Computed values

crystal; case; theory; activation energy for vacancy-mediated oxygen migration along the most favourable pathway in a charge-neutral cell [eV]
quicklime; ion: O, by: vacancy, charge: 0, directions: 1; r2SCAN (on a learned potential's structures, which DFT didn't relax again where its forces were small, with any size correction from that potential's own relaxations); 3.71